At the PBEsol+DMFT level, NbTaHf$_{5}$C$_{3}$ (space group #156) shows a Sommerfeld coefficient of 16.95 mJ/(mol K²).
According to PBEsol+DMFT, a (0001) film of HfSi$_{2}$ (~11 Å thick, outermost Hf replaced by Nb) has a Sommerfeld coefficient of 5.586 mJ/(mol K²).
According to PBEsol+DMFT, Ti$_{4}$GeC$_{2}$Bi (space group #187) has a Sommerfeld coefficient of 10.872 mJ/(mol K²).
At the PBEsol+DMFT level, VTiN$_{2}$ (space group #123) shows a Sommerfeld coefficient of 18.952 mJ/(mol K²).
According to PBEsol+DMFT, Sn$_{2}$GaNiO$_{6}$ (space group #146) has a Sommerfeld coefficient of 14.90 mJ/(mol K²).
At the PBEsol+DMFT level, NiZr$_{2}$Y (space group #99) shows a Sommerfeld coefficient of 7.900 mJ/(mol K²).
At the PBEsol+DMFT level, Co$_{3}$Mn (space group #194) (under biaxial strain of -1% in the (0001) plane) shows a Sommerfeld coefficient of 33.948 mJ/(mol K²).
At the PBEsol+DMFT level, Pt$_{2}$TiGe$_{3}$ (space group #6) shows a Sommerfeld coefficient of 8.940 mJ/(mol K²).
According to PBEsol+DMFT, GaNiPtRh (space group #216) has a Sommerfeld coefficient of 28.496 mJ/(mol K²).
According to PBEsol+DMFT, Cr3GaC2 (space group P63/mmc) (+1% uniaxial strain along [11-20]) has a Sommerfeld coefficient of 22.692 mJ/(mol K²).
According to PBEsol+DMFT, Sn$_{2}$Co (space group #140) (under biaxial strain of -0.8% in the (100) plane) has a Sommerfeld coefficient of 4.488 mJ/(mol K²).
According to PBEsol+DMFT, Zn$_{2}$NiCo$_{11}$Ru$_{2}$ (space group #139) (under biaxial strain of -2% in the (001) plane) has a Sommerfeld coefficient of 119.73 mJ/(mol K²).
At the PBEsol+DMFT level, Al$_{2}$FeRu(110) (space group #225) (6.2 Å slab) shows a Sommerfeld coefficient of 55.28 mJ/(mol K²).
At the PBEsol+DMFT level, Cd2SnCuO4 (space group Imm2) (remark: doubtful: the result may have an error that comes from the set-up or the analysis) shows a Sommerfeld coefficient of 6.888 mJ/(mol K²).
At the PBEsol+DMFT level, Co2Pd4NiPt (space group Pm) shows a Sommerfeld coefficient of 161.76 mJ/(mol K²).
According to PBEsol+DMFT, Ga$_{2}$Ni$_{2}$LaMg (space group #164) has a Sommerfeld coefficient of 9.756 mJ/(mol K²).
At the PBEsol+DMFT level, RhLa$_{2}$Ge (space group #38) shows a Sommerfeld coefficient of 6.884 mJ/(mol K²).
According to PBEsol+DMFT, Al$_{3}$Co$_{2}$ (space group #194) (at a pressure of 6 GPa) has a Sommerfeld coefficient of 14.180 mJ/(mol K²).
At the PBEsol+DMFT level, Zr2TiVS8 (space group P-3m1) shows a Sommerfeld coefficient of 40.97 mJ/(mol K²).
At the PBEsol+DMFT level, Sn$_{2}$VTiS$_{8}$ (space group #164) (under biaxial strain of -3.6% in the (0001) plane) shows a Sommerfeld coefficient of 25.38 mJ/(mol K²).
At the PBEsol+DMFT level, Ti$_{2}$CN (space group #51) shows a Sommerfeld coefficient of 4.200 mJ/(mol K²).
According to PBEsol+DMFT, Cr$_{2}$LaSi$_{2}$C (space group #123) has a Sommerfeld coefficient of 18.036 mJ/(mol K²).
At the PBEsol+DMFT level, Ni$_{2}$TaTe$_{2}$ (space group #62) shows a Sommerfeld coefficient of 6.590 mJ/(mol K²).
According to PBEsol+DMFT, SnVSe$_{4}$ (space group #2) has a Sommerfeld coefficient of 20.250 mJ/(mol K²).